| Crystal | Symmetry | System | Theory | Remark | Result |
|---|---|---|---|---|---|
| rhombohedral Y6WO12 (10-11)/hexagonal BN (0001) | - | - | r2SCAN+rVV10 with HSE06 band edges | - | Ev(Y6WO12) - Ev(BN) -0.24 eV; Ec(Y6WO12) - Ec(BN) -1.34 eV |
| C16H12CoN2O4 | Cc, #9 | - | r2SCAN+rVV10 | - | mean atoms-in-molecules (AIM) charge on N -1.35 e; mean atoms-in-molecules (AIM) charge on H 0.10 e; mean atoms-in-molecules (AIM) charge on Co 1.34 e; mean atoms-in-molecules (AIM) charge on C 0.32 e; mean atoms-in-molecules (AIM) charge on O -1.25 e |
| Zr6CON | P42nm, #102 | - | r²SCAN | - | (ρλ)_max (worst transport axis) 29.4 ×10⁻¹⁶ Ω m² |
| hexagonal CdSe (0001)A/trigonal BaMg2P2 (0001) | - | - | r2SCAN+rVV10 with HSE06 band edges | - | Ev(CdSe) - Ev(BaMg2P2) -0.475 eV; Ec(CdSe) - Ec(BaMg2P2) -0.774 eV |
| magnesium hexafluorosilicate (MgSiF6) | P-31c, #163 | - | r²SCAN | - | electric field gradient Vzz at Mg -0.59 ×10²¹ V/m²; EFG asymmetry parameter η at the Mg site 0.00; Mg quadrupolar coupling constant CQ (absolute value) 2.86 MHz; frequency of the uppermost Mg NQR line 0.857 MHz; electric field gradient Vzz at Si -0.17 ×10²¹ V/m²; EFG asymmetry parameter η at the Si site 0.00 |
| intermetallic ScHf2Ru4Al | R-3m, #166 | - | r²SCAN | metallic, and in good metals electrons carry most of the heat | ratio of bulk modulus to shear modulus 2.29; longitudinal sound velocity vL 5.31 km s⁻¹; shear sound velocity 2.79 km s⁻¹; average acoustic velocity 3.12 km s⁻¹; T_Debye 370 K; κph,min 0.96 W/m·K |
| Ba3Al2GeSi | C2/m, #12 | - | GGA-PBEsol | - | average volume per atom 30.7 A^3/atom |
| aluminum arsenite (AlAsO3) | R-3, #148 | n-type conduction | HSE06 + SOC | - | thermopower S with 1e+18 carriers/cm³ at 600 K -751 μV K⁻¹; thermopower S with 1e+19 carriers/cm³ at 600 K -552 μV K⁻¹; thermopower S with 1e+20 carriers/cm³ at 600 K -354 μV K⁻¹; thermopower S with 1e+21 carriers/cm³ at 600 K -158 μV K⁻¹ |
| SnGe (tin germanide) | P-6m2, #187 | -1.5% strain applied along the [0001] axis | DFT-LDA | - | average volume per atom 26.9 A^3/atom |
| intermetallic MoRu6Ga5 | Immm, #71 | - | r²SCAN | - | computed bandgap 0.00 eV |
| Ba3MgRu2O9 (barium magnesium ruthenium oxide) | P-3m1, #164 | 600 K | r²SCAN | - | lattice thermal conductivity along the a axis 3.4 W/m·K; κ_lat (b axis) 3.4 W/m·K; phonon thermal conductivity parallel to c 3.1 W/m·K |
| Co2SbAsO2 | P21, #4 | - | GGA-PBEsol | - | me* 0.98 m₀ |
| rhombohedral Bi2Se3 (0001) with a rhombohedral GeTe (11-20) overlayer | - | - | r2SCAN+rVV10 | - | ideal work of separation (W_sep) 0.284 J/m2; shortest film–substrate distance 3.14 Å |
| C11H15NO5 | P-1, #2 | - | r2SCAN+rVV10 | - | computed bandgap 2.47 eV |
| Zn2Y6Ga3Si (zinc yttrium gallium silicide) | I4mm, #107 | - | GGA-PBEsol | - | E_form -0.55 eV/atom |
| intermetallic Pt2CuIn | P4/mmm, #123 | - | r²SCAN | - | minimum optical phonon frequency ω_min at the Γ point (imaginary modes negative) 95.60 1/cm |
| Sr2P4O12·6H2O | P-1, #2 | n-type conduction | r2SCAN + SOC | - | thermopower S with 1e+18 carriers/cm³ at 900 K -551 μV K⁻¹; thermopower S with 1e+19 carriers/cm³ at 900 K -354 μV K⁻¹; thermopower S with 1e+20 carriers/cm³ at 900 K -170 μV K⁻¹ |
| Fm-3m PbS(100) on P42/nmc ZrO2(001) | - | - | r2SCAN+rVV10 with HSE06 band edges | - | Ev(PbS) - Ev(ZrO2) 4.43 eV |
| La2MgGe3 | Pnma | - | r²SCAN | - | dNN(Ge–Ge) 2.52 Å; closest Mg–Ge contact distance 2.69 Å; closest La–Ge contact distance 3.09 Å |
| InMo6S8 (indium molybdenum sulfide) | R-3, #148 | (11-20) surface plane, outermost layer S, subsurface S | r²SCAN | - | work function φ 5.32 eV |
| Cd3ZnS4 | I-42m | temperature: 300, grain: 20 | r²SCAN | - | largest eigenvalue of κ_lat (r2SCAN, phonon BTE, T = 300 K) 9.66 W/m·K; isotopically pure average lattice thermal conductivity at 300 K (r2SCAN, BTE) 9.78 W/m·K; four-phonon contribution to the total scattering rate of heat-carrying phonons at 300 K (BTE, r2SCAN) 24.9 %; Λ50 at 300 K (phonon BTE, r2SCAN) 169.5 nm; aa component of the lattice thermal conductivity tensor at 300 K (BTE with r2SCAN force constants) 9.66 W/m·K; phonon thermal conductivity along b at 300 K from r²SCAN Boltzmann transport calculations 9.66 W/m·K |
| cubic SrS (100) with a hexagonal Ti (0001) overlayer, lattice match 2 | - | - | r2SCAN+rVV10 | - | shortest film–substrate distance 2.55 Å; interface dipole barrier 2.77 eV |
| intermetallic Mn2Pd2PtCu2 | C2/m, #12 | - | r²SCAN | - | Pd quadrupolar coupling constant CQ (absolute value) 45.3 MHz; frequency of the uppermost Pd NQR line 13.3 MHz; electric field gradient Vzz at Cu 0.43 ×10²¹ V/m²; EFG asymmetry parameter η at the Cu site 0.50; Cu quadrupolar coupling constant CQ (absolute value) 2.28 MHz; frequency of the uppermost Cu NQR line 1.19 MHz |
| cubic ZnSe (110)/cubic Ag2O (110) | - | - | r2SCAN+rVV10 with HSE06 band edges | - | Ev(ZnSe) - Ev(Ag2O) 0.235 eV; Ec(ZnSe) - Ec(Ag2O) 1.55 eV |
| Hg2Zn3O5 | Pc | - | r2SCAN+rVV10 | - | crystal density 8.41 g/cc; energy above the convex hull of competing phases 27 meV per atom; cohesive energy (E_coh) 3.23 eV/atom |
| La2Rh3PtSi4 (lanthanum rhodium platinum silicide) | P-4m2, #115 | - | r²SCAN | - | (ρλ)_max (worst transport axis) 55.0 ×10⁻¹⁶ Ω m² |
| AgZr4S8 (silver zirconium sulfide) | R-3m, #166 | - | r²SCAN | - | electric field gradient Vzz at Ag -1.87 ×10²¹ V/m²; EFG asymmetry parameter η at the Ag site 0.00 |
| Rb6AlSb3 | P21/m | - | r2SCAN+rVV10 | - | bulk modulus K 16 GPa |
| YTe2Se | Cmcm, #63 | - | r2SCAN+rVV10 | - | stiffness coefficient c11 115 GPa; stiffness coefficient c12 10.1 GPa; stiffness coefficient c13 79.7 GPa; stiffness coefficient c22 66.9 GPa; stiffness coefficient c23 8.7 GPa; stiffness coefficient c33 119 GPa |
| CuScOTe | P4/nmm, #129 | - | HSE | - | computed bandgap 1.25 eV |
| In-Zn-O glass (cation ratio In:Zn = 86:14) | - | - | r2SCAN+rVV10 | a learned potential made the glass; this method failed its lab check; its conductivities tend to be low | harmonic Allen-Feldman heat conductivity at 300 K 0.803 W/m·K; α(300 K) 0.318 mm²/s |
| orthorhombic CdP2 (100)/cubic Ge (110) | - | - | r2SCAN+rVV10 with HSE06 band edges | - | Ev(CdP2) - Ev(Ge) -1.17 eV; Ec(CdP2) - Ec(Ge) 0.28 eV |